crystal, symmetry, case, method, N vacancy formation energy with RPA correction [eV]
Ti₃TaN₄ (titanium tantalum nitride), "Pm-3m, cubic", Va_N[0] defect, r2SCAN with the RPA's correction, 2.63